Simulation summary

crystal, symmetry, functional, result
TiMn4Mo, "F-43m, #216", AM05, cell volume (24 atoms) 287.5 Å³
ordered Mg0.5Cd0.5S, "I-42d, #122", PET-OMat-S (machine-learned potential), cell volume (16 atoms) 393.0 Å³; volume per atom 24.56 Å³
RuS2, "P42/mnm, #136", PBEsol, cell volume 101.3 Å³; number of formula units Z 2
Hg4CdS5, "P3221, #154", r2SCAN, cell volume 734.4 Å³; number of formula units Z 3
Ac(HF)(BF4)2F, "P21/m, #11", r2SCAN, cell volume (Z = 2) 378.6 Å³; volume per atom 13.52 Å³
Sc4CoPd2Zn, "R-3m, #166", r²SCAN+rVV10, cell volume (hexagonal axes) 411.1 Å³; number of atoms in the cell 24
RhCuAl2, "P4/mmm, #123", r2SCAN, cell volume 52.36 Å³; number of formula units Z 1; volume per atom 13.09 Å³
β-MnB, -, SCAN, cell volume (Z = 4) 66.16 Å³
Ge3VO8, "Cmmm, #65", r2SCAN, cell volume 226.3 Å³; number of atoms in the cell 24
HfZrMoIr, "F-43m, #216", HSE06, cell volume 281.0 Å³; number of formula units Z 4; volume per atom 17.56 Å³
ZnSiN2, "P3m1, #156", PET-OMAD-S (machine-learned potential), cell volume 41.86 Å³; number of atoms in the cell 4
C10H12Cl2AgN4O2, "P-1, #2", r²SCAN+D3(BJ), cell volume 320.4 Å³; number of atoms in the cell 31